DFT results

[DFT (PBEsol)] orthorhombic ZnBi [Pbca, orthorhombic]: volume of the conventional unit cell = 417.8 Å³, number of atoms in the cell = 16